{"compound": "beta-InSe", "space_group": "P63/mmc", "system": "holes", "method": "HSE06 with spin–orbit coupling", "Seebeck coefficient at 900 K (doping 1e+18 per cm³) [μV/K]": 563, "Seebeck coefficient at 900 K (doping 1e+19 per cm³) [μV/K]": 366, "Seebeck coefficient at 900 K (doping 1e+20 per cm³) [μV/K]": 176}
{"compound": "BaSb2", "space_group": "P21/m", "system": "electrons", "method": "r2SCAN with spin–orbit coupling", "remark": "The undoped crystal's own electrons and holes change the coefficient by 10 μV/K or more up to 10²⁰ per cm³ at 300 K, up to 10²⁰ at 600 K and up to 10²¹ at 900 K, and the second set's often at heavier doping and lower temperature too. Those values hang on the overlap, and on giving electrons and holes the same relaxation time. r2SCAN can close a real gap", "Seebeck coefficient at 900 K (doping 1e+18 per cm³) [μV/K]": -35, "Seebeck coefficient at 900 K (doping 1e+19 per cm³) [μV/K]": -38, "Seebeck coefficient at 900 K (doping 1e+20 per cm³) [μV/K]": -65, "Seebeck coefficient at 900 K (doping 1e+21 per cm³) [μV/K]": -101}
{"compound": "RbSb4F13", "space_group": "I4/m", "system": "conduction electrons", "method": "HSE06 with spin–orbit coupling", "Seebeck coefficient at 900 K (doping 1e+18 per cm³) [μV/K]": -744, "Seebeck coefficient at 900 K (doping 1e+19 per cm³) [μV/K]": -545, "Seebeck coefficient at 900 K (doping 1e+20 per cm³) [μV/K]": -348, "Seebeck coefficient at 900 K (doping 1e+21 per cm³) [μV/K]": -157}
{"compound": "AgBiCr4O14", "space_group": "I4", "system": "holes", "method": "r2SCAN with spin–orbit coupling", "remark": "The holes are so heavy that they may hop rather than move in bands, which the calculation assumes", "Seebeck coefficient at 900 K (doping 1e+18 per cm³) [μV/K]": 802, "Seebeck coefficient at 900 K (doping 1e+19 per cm³) [μV/K]": 611, "Seebeck coefficient at 900 K (doping 1e+20 per cm³) [μV/K]": 412, "Seebeck coefficient at 900 K (doping 1e+21 per cm³) [μV/K]": 211}
{"compound": "Ca2PN3", "space_group": "Cmce", "system": "holes", "method": "HSE06 with spin–orbit coupling", "Seebeck coefficient at 900 K (doping 1e+18 per cm³) [μV/K]": 699, "Seebeck coefficient at 900 K (doping 1e+19 per cm³) [μV/K]": 501, "Seebeck coefficient at 900 K (doping 1e+20 per cm³) [μV/K]": 304, "Seebeck coefficient at 900 K (doping 1e+21 per cm³) [μV/K]": 120}
{"compound": "LiAuF4", "space_group": "C2/c", "system": "electrons", "method": "r2SCAN with spin–orbit coupling", "Seebeck coefficient at 900 K (doping 1e+18 per cm³) [μV/K]": -859, "Seebeck coefficient at 900 K (doping 1e+19 per cm³) [μV/K]": -661, "Seebeck coefficient at 900 K (doping 1e+20 per cm³) [μV/K]": -462, "Seebeck coefficient at 900 K (doping 1e+21 per cm³) [μV/K]": -262}
{"compound": "palladium(II) hexafluoroantimonate (PdSb2F12)", "space_group": "P-1", "system": "conduction electrons", "method": "r2SCAN with spin–orbit coupling", "remark": "The undoped crystal's own electrons and holes change the coefficient by 10 μV/K or more up to 10¹⁸ per cm³ at 600 K and up to 10¹⁹ at 900 K, and the second set's often at heavier doping and lower temperature too. Those values hang on the gap, and on giving electrons and holes the same relaxation time. r2SCAN usually makes a gap too narrow. HSE06 gives these bands a gap of 2.87 eV; The electrons are so heavy that they may hop rather than move in bands, which the calculation assumes", "Seebeck coefficient at 900 K (doping 1e+18 per cm³) [μV/K]": -399, "Seebeck coefficient at 900 K (doping 1e+19 per cm³) [μV/K]": -440, "Seebeck coefficient at 900 K (doping 1e+20 per cm³) [μV/K]": -390, "Seebeck coefficient at 900 K (doping 1e+21 per cm³) [μV/K]": -190}
{"compound": "AlSiSe", "space_group": "R-3m", "system": "hole-type charge carriers", "method": "HSE06 with spin–orbit coupling", "Seebeck coefficient at 900 K (doping 1e+18 per cm³) [μV/K]": 630, "Seebeck coefficient at 900 K (doping 1e+19 per cm³) [μV/K]": 433, "Seebeck coefficient at 900 K (doping 1e+20 per cm³) [μV/K]": 243, "Seebeck coefficient at 900 K (doping 1e+21 per cm³) [μV/K]": 95}
{"compound": "SnHgCu2S4", "space_group": "Pmn2_1", "system": "conduction electrons", "method": "r2SCAN with spin–orbit coupling", "remark": "The undoped crystal's own electrons and holes change the coefficient by 10 μV/K or more up to 10¹⁸ per cm³ at 300 K, up to 10¹⁹ at 600 K and up to 10¹⁹ at 900 K, and the second set's often at heavier doping and lower temperature too. Those values hang on the gap, and on giving electrons and holes the same relaxation time. r2SCAN usually makes a gap too narrow. HSE06 gives these bands a gap of 0.74 eV", "Seebeck coefficient at 900 K (doping 1e+18 per cm³) [μV/K]": -74, "Seebeck coefficient at 900 K (doping 1e+19 per cm³) [μV/K]": -86, "Seebeck coefficient at 900 K (doping 1e+20 per cm³) [μV/K]": -77}
{"compound": "BeCu2GeS4", "space_group": "I-42m", "system": "hole-type charge carriers", "method": "HSE06 with spin–orbit coupling", "Seebeck coefficient at 900 K (doping 1e+18 per cm³) [μV/K]": 701, "Seebeck coefficient at 900 K (doping 1e+19 per cm³) [μV/K]": 503, "Seebeck coefficient at 900 K (doping 1e+20 per cm³) [μV/K]": 310, "Seebeck coefficient at 900 K (doping 1e+21 per cm³) [μV/K]": 149}
{"compound": "BaTiV2O8", "space_group": "P-3m1", "system": "holes", "method": "r2SCAN with spin–orbit coupling", "Seebeck coefficient at 900 K (doping 1e+18 per cm³) [μV/K]": 768, "Seebeck coefficient at 900 K (doping 1e+19 per cm³) [μV/K]": 570, "Seebeck coefficient at 900 K (doping 1e+20 per cm³) [μV/K]": 372, "Seebeck coefficient at 900 K (doping 1e+21 per cm³) [μV/K]": 190}
{"compound": "CaAs2O6", "space_group": "P-31m", "system": "holes", "method": "r2SCAN with spin–orbit coupling", "remark": "The holes are so heavy that they may hop rather than move in bands, which the calculation assumes", "Seebeck coefficient at 900 K (doping 1e+18 per cm³) [μV/K]": 920, "Seebeck coefficient at 900 K (doping 1e+19 per cm³) [μV/K]": 722, "Seebeck coefficient at 900 K (doping 1e+20 per cm³) [μV/K]": 524, "Seebeck coefficient at 900 K (doping 1e+21 per cm³) [μV/K]": 326}